When Si0.49Y0.3Al0.21O1.02N0.48 glass is calculated with r²SCAN+rVV10 (remark: a learned potential made the glass; this method failed its lab check; its conductivities tend to be low), the thermal conductivity (Allen-Feldman, 600 K) is 1.05 W/m-K.

When NaBa4Bi3O12 in Im-3m is calculated with r2SCAN, the energy above the convex hull is 0.0 meV/atom, the energy of cohesion is 4.50 eV per atom, the ρ_calc is 7.37 g/cm3 and the heat of formation with spin-orbit effects included is -1.924 eV per atom.

We ran r2SCAN on Co4ZnAl3 in Im-3m and found that its modulus of elasticity in shear is 131 GPa and its Young's modulus (Y) is 322 GPa.

We ran r2SCAN on RbLi2Bi in R-3m and found that its enthalpy of formation is -0.62 eV per atom.

We ran r²SCAN+rVV10 on Rb3U2NpS6 in C2/m and found that its absolute local spin moment on U including SOC is 2.40 μB, its absolute local spin moment on Np including SOC is 3.55 μB and its net μ_spin (SOC) is 9.65 μB per formula unit.

When In3Ge2 in P-3m1 is calculated with PET-MAD, harmonic, on a structure that the potential relaxed and DFT didn't, the lowest zone-center optical phonon frequency (MLIP, imaginary shown as negative) is 4 cm-1, the ML-potential frequency of the top Gamma-point phonon excluding the LO shift is 296 cm-1, the minimum phonon frequency over cell-doubling q-points with a machine-learned interatomic potential (negative values denote imaginary frequencies) is -27 cm-1, the most negative phonon frequency (MLIP, 0 if no imaginary modes) is -27 cm-1 and the maximum phonon frequency (machine-learning potential) is 296 cm-1.

We ran r2SCAN on grossite (monocalcium dialuminate) and found that its average frequency weighted by the Ca partial VDOS is 236 cm-1, its average frequency weighted by the Al partial VDOS is 469 cm-1 and its average frequency weighted by the O partial VDOS is 493 cm-1.

We ran r²SCAN with HSE06 band edges on Sb at the Sn position in Be2Sn2As3P in C2 and found that its FWHM at 300 K of the luminescence from hole capture by a centre of charge 0 is 0.24 eV.

We ran r2SCAN on Sr2Au6InAl in C2/m and found that its ωp is 4.01 eV, its rms band velocity at the Fermi level is 5.92 ×10⁵ m/s, its resistivity–mean free path product (ρλ) is 19.8 ×10⁻¹⁶ Ω m², its ħω_p,min is 3.07 eV, its maximum plasma energy ħω_p is 4.60 eV and its ρλ along the most favorable axis is 15.4 ×10⁻¹⁶ Ω m².

We ran r²SCAN with spin–orbit coupling on p-type transport in BiSb3S6 in P21/m (remark: The undoped crystal's own electrons and holes change the coefficient by 10 μV/K or more up to 10¹⁹ per cm³ at 900 K, and the second set's often at heavier doping and lower temperature too. Those values hang on the gap, and on giving electrons and holes the same relaxation time. r2SCAN usually makes a gap too narrow. HSE06 gives these bands a gap of 1.24 eV) and found that its S (900 K, doping 1e+18 cm⁻³) is 126 μV/K, its S (900 K, doping 1e+19 cm⁻³) is 478 μV/K, its S (900 K, doping 1e+20 cm⁻³) is 294 μV/K and its S (900 K, doping 1e+21 cm⁻³) is 102 μV/K.

We ran HSE06 on the (001) face of strontium lutetium oxide in Pnma (O termination above O and Sr, from the bulk band edges) and found that its E_vac − E_VBM is 6.21 eV.

We ran r²SCAN with HSE06 band edges on O at the P position in ZnSnAsP in I212121 and found that its 0–0 transition energy for electron capture starting from charge state 0 is 0.66 eV, its E_rel (e⁻ capture at q = 0) is 0.69 eV, its average phonon energy for electron capture in charge state 0 is 14 meV, its S (Huang–Rhys, lower bound) for e⁻ capture at q = 0 is 48.1 and its classical barrier height Eb for radiationless electron capture at defect charge 0 is 0.00 eV.